Simulation summary

DD-RSH-CAM predicts that a Mg atom occupying an In lattice site (Mg_In) in AlGaInSb3 (Imm2, no. 44) has a transition level above valence band (0/-1) of 0.02 eV and a transition level below conduction band (0/-1) of 1.02 eV.
DFT-HSE06 gives a Pm atom occupying a Zn lattice site (Pm_Zn) in As4Ga2SiZn (I-42m, no. 121) (remark: 4f levels left out) a transition level above valence band (+1/0) of 1.68 eV and a transition level below conduction band (+1/0) of 0.00 eV.
r2SCAN with HSE06 band edges predicts that a Mg atom occupying a Cu lattice site (Mg_Cu) in AlBCu2Se4 (I-4, no. 82) (multiplicity 2, Wyckoff letter c, fractional position 0, 0.5, 0.25) has a transition level above valence band (+1/-1) of 2.18 eV and a transition level below conduction band (+1/-1) of 0.46 eV.
r2SCAN with HSE06 band edges gives a missing Y atom (v_Y) in C7Y4 (P21/c, no. 14) (4e Wyckoff site, (x, y, z) = (0.12, 0.04, 0.38)) a transition level above valence band (0/-1) of 0.01 eV, a transition level below conduction band (0/-1) of 1.18 eV, a transition level above valence band (-1/-2) of 0.03 eV, a transition level below conduction band (-1/-2) of 1.15 eV, a transition level above valence band (-2/-3) of 0.07 eV and a transition level below conduction band (-2/-3) of 1.11 eV.